GdO<sub>2</sub> (C2/m) / SevenNet-l3i5 (machine-learned potential) / unit cell volume (12 atoms) 165.3 Å³ / volume per atom 13.78 Å³
Cd<sub>6</sub>Zn (R-3) / DFT-r2SCAN / unit cell volume (hexagonal axes, Z = 3) 451.5 Å³
LaOs4Sb12 (Im-3) / r2SCAN0 / unit cell volume 800.4 Å³ / number of atoms in the cell 34
LaCoTeO<sub>6</sub> (P-31c) / r2SCAN+U / unit cell volume 232.9 Å³ / number of atoms in the cell 18
Mn<sub>3</sub>SnAs (P-4m2) / DFT-PBEsol / unit cell volume (5 atoms) 92.67 Å³
Ni<sub>3</sub>In (I4/mmm) / DFT-r2SCAN / unit cell volume (Z = 2) 100.8 Å³
NaCuI<sub>2</sub> (R-3m) / DFT (LDA) / unit cell volume (hexagonal axes, 12 atoms) 307.5 Å³ / volume per atom 25.62 Å³
zirconium (Zr) (Fm-3m) / DFT-PBE / unit cell volume (4 atoms) 92.65 Å³
YFe<sub>11</sub>Al (P4/nmm) / DFT-r2SCAN / unit cell volume 356.5 Å³ / number of atoms in the cell 26
Zn2SeTe (Pmn21) / DFT-PBEsol / unit cell volume 200.6 Å³ / number of formula units Z 2 / volume per atom 25.08 Å³
Cu6P (P4/mmm) / DFT-r2SCAN / unit cell volume (Z = 1) 86.31 Å³ / volume per atom 12.33 Å³
Sb<sub>2</sub>SiS<sub>5</sub> (P1) / r2SCAN+rVV10 / unit cell volume 1619 Å³ / number of formula units Z 8 / volume per atom 25.29 Å³
hexagonal diamond elemental silicon (P6<sub>3</sub>/mmc) / DFT-PBE / unit cell volume 81.73 Å³ / number of atoms in the cell 4 / volume per atom 20.43 Å³
Ti<sub>3</sub>C<sub>2</sub> (R-3m) / DFT-r2SCAN / unit cell volume (hexagonal axes, 15 atoms) 181.2 Å³
LiNd3CuTi(SO4)4(TeO3)4 (P1) / r2SCAN+U / unit cell volume 581.3 Å³ / number of atoms in the cell 42 / volume per atom 13.84 Å³
TaMo<sub>5</sub> (C2/m) / DFT-r2SCAN / unit cell volume 191.8 Å³ / number of formula units Z 2